Computed values

| compound | symmetry | theory | result |
|---|---|---|---|
| CaLaAgSi3 | Fmmm | DFT-r2SCAN | electron phonon coupling lambda 0.51; three lowest branches share of lambda 8 %; superconducting temperature 1.5 K; superconducting temperature anisotropic 1.7 K; superconducting temperature by McMillan's formula 1.6 K; superconducting temperature by Allen and Dynes formula 1.7 K |
| Ca2Pt3CuSi4 | P-4m2 | DFT-r2SCAN | electron phonon coupling lambda 0.55; three lowest branches share of lambda 36 %; superconducting temperature 1.3 K; superconducting temperature anisotropic 1.4 K; superconducting temperature by McMillan's formula 1.6 K; superconducting temperature by Allen and Dynes formula 1.7 K |
| YAuAl3 | I4mm | PBEsol with spin–orbit coupling | electron phonon coupling lambda 0.24; three lowest branches share of lambda 40 %; superconducting temperature 0.00 K; superconducting temperature anisotropic 0.00 K; Sommerfeld coefficient with phonon enhancement 3.4 mJ/(K² mol of formula units); states of both spins at Fermi level 0.23 per eV per atom |
| Ni4Pd5 | I4/mmm | DFT-PBEsol | electron phonon coupling lambda (carriers by spin, minority) 0.47; transport electron phonon coupling (carriers by spin, minority) 0.50 |
| Mn2FeGe3 | Cmmm | DFT-PBEsol | electron phonon coupling lambda (carriers by spin, minority) 0.30; transport electron phonon coupling (carriers by spin, minority) 0.31 |
| Ho3Pd4Ge4 | Immm | DFT-r2SCAN | electron phonon coupling lambda 0.60; three lowest branches share of lambda 18 %; superconducting temperature without 4f moments 2.2 K; superconducting temperature anisotropic without 4f moments 2.8 K; superconducting temperature by McMillan's formula without 4f moments 2.4 K; superconducting temperature by Allen and Dynes formula without 4f moments 2.5 K |
| La5AsTe4 | I4/mmm | PBEsol with spin–orbit coupling | electron phonon coupling lambda 0.32; three lowest branches share of lambda 14 %; superconducting temperature 0.00 K; superconducting temperature anisotropic 0.00 K; Sommerfeld coefficient with phonon enhancement 18 mJ/(K² mol of formula units); states of both spins at Fermi level 0.59 per eV per atom |
| BaCuIn2Sn | I4mm | DFT-r2SCAN | electron phonon coupling lambda 0.39; three lowest branches share of lambda 31 %; superconducting temperature 0.15 K; superconducting temperature anisotropic 0.16 K; superconducting temperature by McMillan's formula 0.18 K; superconducting temperature by Allen and Dynes formula 0.18 K |